Mg1 Pd1 Te1 in F-43m, #216 | r2SCAN meta-GGA | ε′(633 nm): 11 | ε″(633 nm): 6.1
ordered Hg0.75Zn0.25S in P-43m, #215, at 300 K | r2SCAN+rVV10 | frequency at 50% cumulative lattice thermal conductivity: 33 cm^-1 | frequency at 90% cumulative lattice thermal conductivity: 128 cm^-1